DFT results

monoclinic Na2Mn(SO4)2 [C2/c] was studied in r2SCAN+U, where its volume of the conventional unit cell (Z = 4) equals 634.4 Å³.
Within r2SCAN+rVV10, hexagonal K4Po3 [P63mc] is found to have a volume of the conventional unit cell (Z = 2) of 637.4 Å³.
tetragonal Ni3Sb [I4/mmm] was studied in HSE06, where its volume of the conventional unit cell (8 atoms) equals 99.76 Å³ and its volume per atom equals 12.47 Å³.
Within r2SCAN+rVV10, Rb2Y2ZrSe6 [C2/m] is found to have a volume of the conventional unit cell (Z = 2) of 687.3 Å³ and a volume per atom of 31.24 Å³.